InGa2P3 (I-4m2) | rev-vdW-DF2 | cell volume (Z = 2): 271.0 Å³ | volume per atom: 22.58 Å³
Ti2LaNaO6 (Fm-3m) | DFT-PBEsol | cell volume: 460.0 Å³ | number of atoms in the cell: 40
NaCuIn4 (Cmcm) | DFT (r2SCAN) | volume of the conventional unit cell (24 atoms): 552.5 Å³
SnGaSb (P-3m1) | DFT (LDA) | volume of the unit cell: 178.5 Å³ | number of atoms in the cell: 6
Kr (R-3m) | HSE06+D3 | unit cell volume (hexagonal axes, 9 atoms): 501.3 Å³ | volume per atom: 55.70 Å³
MoZr2HfC4 (Cm) | optB88-vdW | unit cell volume (16 atoms): 206.5 Å³
FeAu2CrO4 (R-3m) | r2SCAN+U | unit cell volume (hexagonal axes, Z = 3): 294.7 Å³
AlGaInLuO6 (Cm) | MACE-MPA-0 (machine-learned potential) | unit cell volume (20 atoms): 237.7 Å³
Cr3B4 (Immm) | DFT-PBEsol | conventional cell volume: 108.9 Å³ | number of formula units Z: 2
Al8Pt2Rh3Co (Cm) | DFT (r2SCAN) | cell volume V (28 atoms): 404.9 Å³
In2CaGeO6 (R-3) | hybrid DFT (HSE06) | volume of the conventional unit cell (hexagonal axes): 398.4 Å³ | number of formula units Z: 3
CoYbGe2 (Cmcm) | DFT (r2SCAN) | cell volume V (Z = 4): 280.2 Å³